Computed values

amorphous Zr2Al2O7, electrons trapped by the film itself, mean over sites by DFT-r2SCAN (remark: the same calculation in HSE06 failed its lab check; a learned potential made the glass) → acceptor ionization energy (0/-1) 3.83 eV, trap level E<sub>t</sub> − E<sub>v</sub> (-1/-2) 4.07 eV, trap level E<sub>t</sub> − E<sub>v</sub> (0/-2) 3.95 eV